DFT results

- Au8In (I4/mmm): PET-OMat-S (machine-learned potential) conventional cell volume (Z = 2) 330.2 Å³
- CsAuCl3 (P42/n): r2SCAN+rVV10 conventional cell volume (20 atoms) 682.8 Å³, volume per atom 34.14 Å³
- Be(HF2)2 (I-42d): DFT (PBE) conventional cell volume 431.2 Å³, number of atoms in the cell 28
- RbAl(OH)4 (I-4): r2SCAN+rVV10 conventional cell volume (20 atoms) 235.4 Å³
- CaNiIn2 (Cmcm): r2SCAN meta-GGA conventional cell volume (Z = 4) 336.3 Å³
- kotulskite (PdTe) (P63/mmc): r2SCAN meta-GGA conventional cell volume (Z = 2) 87.03 Å³
- Co4GeTi (P-6m2): DFT (PBE) conventional cell volume (Z = 1) 70.76 Å³
- BaCaLi2P2 (P-3m1): r2SCAN-L conventional cell volume 130.5 Å³, number of formula units Z 1, volume per atom 21.75 Å³
- C24H16N2 (P-1): r2SCAN+rVV10 conventional cell volume (42 atoms) 405.7 Å³, volume per atom 9.660 Å³
- Ru2PtNi (P2/m): PET-OMAD-S (machine-learned potential) conventional cell volume 52.52 Å³, number of atoms in the cell 4
- CrO (P4/mmm): r2SCAN meta-GGA conventional cell volume 48.76 Å³, number of atoms in the cell 4
- AlIn2Ga3Sb6 (P31m): DFT (PBEsol) conventional cell volume 366.9 Å³, number of formula units Z 1
- CrMoO6 (P4/mmm): DFT (PBEsol) conventional cell volume (Z = 1) 101.1 Å³
- Sn2Ge2S3Se5 (Pm): r2SCAN+D3(BJ) conventional cell volume 282.8 Å³, number of formula units Z 1, volume per atom 23.56 Å³
- Tm4GaS2 (Cmcm): r2SCAN meta-GGA conventional cell volume 632.0 Å³, number of atoms in the cell 28
- KAlZr2O6 (Amm2): DFT (PBEsol) conventional cell volume (Z = 2) 359.2 Å³
- Bi2YS4Cl (C2/m): DFT (PBEsol) conventional cell volume 376.0 Å³, number of atoms in the cell 16
- K2PdS2 (Immm): DFT (PBEsol) conventional cell volume 234.3 Å³, number of formula units Z 2
- Ga3Ge (Fm-3m): r2SCAN meta-GGA conventional cell volume 293.6 Å³, number of formula units Z 4
- Nb5V (C2/m): SOGGA conventional cell volume (12 atoms) 200.0 Å³, volume per atom 16.66 Å³
- α-MgCl2 (R-3m): rev-vdW-DF2 conventional cell volume (hexagonal axes, 9 atoms) 199.3 Å³
- NaMg2HfZr2 (P-6m2): r2SCAN+rVV10 conventional cell volume (Z = 1) 143.8 Å³, volume per atom 23.97 Å³
- ordered SbP0.5As1.5Ga (Pm): DFT-LDA conventional cell volume 200.1 Å³, number of atoms in the cell 8
- La2CoRuO8 (P-1): r2SCAN+U conventional cell volume 153.7 Å³, number of atoms in the cell 12
- Y2Ag3BiSe6 (C2/m): r2SCAN meta-GGA conventional cell volume (24 atoms) 585.8 Å³
- Ba4Ru3O10 (Cmce): vdW-DF3-opt2 conventional cell volume 992.1 Å³, number of atoms in the cell 68
- Nb2RhSi2 (P4/mbm): optB88-vdW conventional cell volume 152.7 Å³, number of formula units Z 2
- Ba2CuO3 (Immm): r2SCAN+rVV10 conventional cell volume (12 atoms) 201.7 Å³
- In6N5P (P3m1): PET-OMAD-S (machine-learned potential) conventional cell volume (Z = 1) 202.8 Å³
- Pb2InTaO6 (I4/m): r2SCAN meta-GGA conventional cell volume 274.1 Å³, number of atoms in the cell 20, volume per atom 13.71 Å³
- SbAlO3 (Pm-3m): DFT-LDA conventional cell volume (Z = 1) 50.54 Å³
- BaSO4 (Cmcm): DFT (PBEsol) conventional cell volume (Z = 4) 401.0 Å³, volume per atom 16.71 Å³